Formula & Symmetry & Functional & Result \\
\hline
rhombohedral Co$_3$IrGe$_3$Sb$_6$Se$_3$ & R$\bar{3}$, #148 & r2SCAN+rVV10 & volume of the conventional unit cell (hexagonal axes) 2035 Å³; number of formula units Z 6 \\
URuB4 & Cmmm & DFT (PBEsol) & unit cell volume (Z = 4) 235.9 Å³; volume per atom 9.828 Å³ \\
trigonal GaAl$_2$B$_3$P$_6$ & P3m1, #156 & MACE-MPA-0 (machine-learned potential) & cell volume V (12 atoms) 191.4 Å³ \\
monoclinic Ca$_5$MgTe$_5$S & Cm, #8 & hybrid DFT (HSE06) & unit cell volume (24 atoms) 719.7 Å³ \\
LiCd2GaTe4 & I-42m & PBEsol+D3(BJ) & cell volume V 484.9 Å³; number of atoms in the cell 16; volume per atom 30.30 Å³ \\
tetragonal Au$_4$Cu & I4/mmm, #139 & DFT (PBEsol) & cell volume V 158.9 Å³; number of atoms in the cell 10 \\
orthorhombic AlSi$_6$ & Amm2, #38 & DFT (r2SCAN) & volume of the unit cell 3008 Å³; number of formula units Z 22 \\
tetragonal FeB & I4$_1$/amd, #141 & revTPSS & volume of the conventional unit cell 125.2 Å³; number of formula units Z 8 \\
rhombohedral ZnGeN$_2$ & R$\bar{3}$m, #166 & PBE+U & cell volume (hexagonal axes, Z = 3) 116.1 Å³; volume per atom 9.678 Å³ \\
La2Ni4BiSb3 & P-4m2 & DFT (r2SCAN) & conventional cell volume (Z = 1) 207.1 Å³; volume per atom 20.71 Å³ \\
triclinic MgCd(CO$_3$)$_2$ & P$\bar{1}$, #2 & DFT (r2SCAN) & unit cell volume 311.1 Å³; number of formula units Z 3 \\
monoclinic Cu$_2$InScO$_4$ & C2/m, #12 & PET-OMAD-S (machine-learned potential) & volume of the conventional unit cell 210.2 Å³; number of formula units Z 2 \\
Pb4Sn2STe5 & P3m1 & DFT-LDA & cell volume V 361.9 Å³; number of atoms in the cell 12 \\
trigonal AlPSnS & P3m1, #156 & r2SCAN+rVV10 & cell volume (Z = 1) 97.75 Å³ \\
orthorhombic AgGaSiO$_5$ & Pnnm, #58 & DFT (r2SCAN) & unit-cell volume 413.1 Å³; number of formula units Z 4; volume per atom 12.91 Å³ \\
Sr3In2P4 & Pnnm & r2SCAN+rVV10 & conventional cell volume (Z = 2) 479.3 Å³ \\
orthorhombic ordered In$_{0.25}$Ga$_{0.75}$As & Pmm2, #25 & DFT (PBEsol) & conventional cell volume 191.8 Å³; number of atoms in the cell 8 \\
monoclinic Fe$_2$Co$_3$PtNi$_6$ & Pm, #6 & SevenNet-0 (machine-learned potential) & cell volume (Z = 1) 135.9 Å³; volume per atom 11.33 Å³ \\
monoclinic Mg$_2$ZrO$_4$ & P2/c, #13 & DFT (r2SCAN) & cell volume V 165.8 Å³; number of formula units Z 2 \\
TiS2 & P63mc & DFT-LDA & cell volume V (6 atoms) 106.7 Å³; volume per atom 17.78 Å³ \\
tetragonal ordered MgS$_{0.2}$Te$_{0.8}$ & I$\bar{4}$m2, #119 & hybrid DFT (HSE06) & volume of the conventional unit cell 623.4 Å³; number of atoms in the cell 20; volume per atom 31.17 Å³ \\
cubic TiCuAl$_6$ & Fm$\bar{3}$m, #225 & hybrid DFT (HSE06) & unit cell volume 489.4 Å³; number of formula units Z 4 \\
BaEuMgTe3 & Cmcm & r2SCAN+rVV10 & volume of the conventional unit cell 849.4 Å³; number of formula units Z 4; volume per atom 35.39 Å³ \\
MgZnSe2 & I-42d & hybrid DFT (HSE06) & cell volume V 394.7 Å³; number of formula units Z 4; volume per atom 24.67 Å³ \\
rhombohedral ordered InGa$_{0.5}$Al$_{0.5}$S$_3$ & R3, #146 & MACE-MPA-0 (machine-learned potential) & unit-cell volume (hexagonal axes) 611.1 Å³; number of atoms in the cell 30 \\
Ir4PdAuZn6 & I4/mmm & HSEsol & unit cell volume (24 atoms) 326.4 Å³ \\
Sc2InAlN4 & Pmm2 & DFT (r2SCAN) & unit cell volume 88.49 Å³; number of formula units Z 1 \\
trigonal Sn$_5$Ge$_7$ & P3, #143 & GFN1-xTB (tight binding) & unit cell volume (12 atoms) 329.0 Å³ \\
rhombohedral HgZnSe$_2$ & R3m, #160 & DFT (r2SCAN) & conventional cell volume (hexagonal axes) 623.9 Å³; number of formula units Z 6; volume per atom 26.00 Å³ \\
rhombohedral PbSiBi$_2$ & R3m, #160 & vdW-DF-C09 & conventional cell volume (hexagonal axes, Z = 3) 388.0 Å³; volume per atom 32.34 Å³ \\
rock-salt InN & - & optB88-vdW & volume of the unit cell (8 atoms) 103.5 Å³ \\
triclinic MgS$_2$O$_7$ & P$\bar{1}$, #2 & DFT (r2SCAN) & unit-cell volume 270.2 Å³; number of formula units Z 2; volume per atom 13.51 Å³ \\